Calculated properties

According to r2SCAN+SOC, electrons in ordered Ga₀.₅Al₀.₅N (space group P3m1, No. 156) has a maximum PF/τ at 300 K of 2.0 ×10¹⁰ W/(m K² s), a maximum PF/τ at 600 K of 5.6 ×10¹⁰ W/(m K² s) and a maximum PF/τ at 900 K of 10 ×10¹⁰ W/(m K² s).